{"compound": "NiZr2S4", "space_group": "Cm", "system": "calculated at 600 K", "method": "r2SCAN", "median MFP of heat-carrying phonons [nm]": 47, "thermal-conductivity-weighted median phonon group velocity [km/s]": 3.0, "median lifetime of heat-carrying phonons [ps]": 14}
{"compound": "PdAl2", "space_group": "Fm-3m", "system": "calculated at 300 K", "method": "r2SCAN", "median MFP of heat-carrying phonons [nm]": 40, "thermal-conductivity-weighted median phonon group velocity [km/s]": 2.6, "median lifetime of heat-carrying phonons [ps]": 14}
{"compound": "Sr(VO)2(PO4)2", "space_group": "Fdd2", "system": "calculated at 300 K", "method": "r2SCAN+U", "median MFP of heat-carrying phonons [nm]": 38, "thermal-conductivity-weighted median phonon group velocity [km/s]": 3.6, "median lifetime of heat-carrying phonons [ps]": 8.5}
{"compound": "GaAl3O6", "space_group": "P-1", "system": "at 300 K", "method": "r2SCAN", "median MFP of heat-carrying phonons [nm]": 98, "thermal-conductivity-weighted median phonon group velocity [km/s]": 4.7, "median lifetime of heat-carrying phonons [ps]": 16}
{"compound": "praseodymium oxysulfide", "space_group": "P-3m1", "system": "calculated at 600 K", "method": "r2SCAN", "median MFP of heat-carrying phonons [nm]": 34, "thermal-conductivity-weighted median phonon group velocity [km/s]": 2.8, "median lifetime of heat-carrying phonons [ps]": 11}
{"compound": "ordered Ba0.2Sr0.4Ca0.4F2", "space_group": "I4/mmm", "system": "calculated at 300 K", "method": "r2SCAN", "median MFP of heat-carrying phonons [nm]": 11, "thermal-conductivity-weighted median phonon group velocity [km/s]": 2.5, "median lifetime of heat-carrying phonons [ps]": 4.8}
{"compound": "vacancy-ordered double perovskite Cs2PtBr6", "space_group": "Fm-3m", "system": "at 300 K", "method": "r2SCAN+rVV10", "median MFP of heat-carrying phonons [nm]": 12, "thermal-conductivity-weighted median phonon group velocity [km/s]": 1.3, "median lifetime of heat-carrying phonons [ps]": 8.7}
{"compound": "TiSe5", "space_group": "Cmcm", "system": "calculated at 600 K", "method": "r2SCAN+rVV10", "median MFP of heat-carrying phonons [nm]": 8.9, "thermal-conductivity-weighted median phonon group velocity [km/s]": 2.0, "median lifetime of heat-carrying phonons [ps]": 4.4}
{"compound": "ordered In0.2Ga0.8Sb", "space_group": "R3m", "system": "calculated at 600 K", "method": "r2SCAN+rVV10", "median MFP of heat-carrying phonons [nm]": 64, "thermal-conductivity-weighted median phonon group velocity [km/s]": 2.1, "median lifetime of heat-carrying phonons [ps]": 32}
{"compound": "La3MnGaSe7", "space_group": "P6_3", "system": "calculated at 600 K", "method": "r2SCAN+rVV10", "median MFP of heat-carrying phonons [nm]": 16, "thermal-conductivity-weighted median phonon group velocity [km/s]": 2.0, "median lifetime of heat-carrying phonons [ps]": 6.4}
{"compound": "gallium tantalate", "space_group": "C2/m", "system": "calculated at 300 K", "method": "r2SCAN", "median MFP of heat-carrying phonons [nm]": 67, "thermal-conductivity-weighted median phonon group velocity [km/s]": 2.9, "median lifetime of heat-carrying phonons [ps]": 17}
{"compound": "sodium indium tungstate", "space_group": "P2/c", "system": "calculated at 300 K", "method": "r2SCAN", "median MFP of heat-carrying phonons [nm]": 19, "thermal-conductivity-weighted median phonon group velocity [km/s]": 2.1, "median lifetime of heat-carrying phonons [ps]": 8.5}
{"compound": "Ba(N3)Cl", "space_group": "P2_1/m", "system": "calculated at 300 K", "method": "r2SCAN", "median MFP of heat-carrying phonons [nm]": 13, "thermal-conductivity-weighted median phonon group velocity [km/s]": 2.1, "median lifetime of heat-carrying phonons [ps]": 5.7}
{"compound": "In2IrO6", "space_group": "Pnnm", "system": "calculated at 600 K", "method": "r2SCAN", "median MFP of heat-carrying phonons [nm]": 20, "thermal-conductivity-weighted median phonon group velocity [km/s]": 2.3, "median lifetime of heat-carrying phonons [ps]": 7.6}
{"compound": "CoGaCrO4", "space_group": "P4_122", "system": "calculated at 300 K", "method": "r2SCAN+U", "median MFP of heat-carrying phonons [nm]": 200, "thermal-conductivity-weighted median phonon group velocity [km/s]": 4.0, "median lifetime of heat-carrying phonons [ps]": 38}
{"compound": "SrAuF4", "space_group": "I4/mcm", "system": "calculated at 300 K", "method": "r2SCAN", "median MFP of heat-carrying phonons [nm]": 35, "thermal-conductivity-weighted median phonon group velocity [km/s]": 1.9, "median lifetime of heat-carrying phonons [ps]": 16}
{"compound": "BaHo2O4", "space_group": "Pnma", "system": "at 300 K", "method": "r2SCAN", "median MFP of heat-carrying phonons [nm]": 40, "thermal-conductivity-weighted median phonon group velocity [km/s]": 2.5, "median lifetime of heat-carrying phonons [ps]": 14}
{"compound": "Sc2O2Se", "space_group": "P63/mmc", "system": "at 300 K", "method": "r2SCAN", "median MFP of heat-carrying phonons [nm]": 26, "thermal-conductivity-weighted median phonon group velocity [km/s]": 3.5, "median lifetime of heat-carrying phonons [ps]": 7.7}
{"compound": "ZnMn2GeO6", "space_group": "R3", "system": "at 600 K", "method": "r2SCAN+U", "median MFP of heat-carrying phonons [nm]": 18, "thermal-conductivity-weighted median phonon group velocity [km/s]": 3.6, "median lifetime of heat-carrying phonons [ps]": 4.4}
{"compound": "Al6Ge5", "space_group": "R-3c", "system": "calculated at 600 K", "method": "r2SCAN", "median MFP of heat-carrying phonons [nm]": 73, "thermal-conductivity-weighted median phonon group velocity [km/s]": 3.0, "median lifetime of heat-carrying phonons [ps]": 20}
{"compound": "KNaTiO3", "space_group": "C2/c", "system": "calculated at 300 K", "method": "r2SCAN", "median MFP of heat-carrying phonons [nm]": 13, "thermal-conductivity-weighted median phonon group velocity [km/s]": 3.1, "median lifetime of heat-carrying phonons [ps]": 4.5}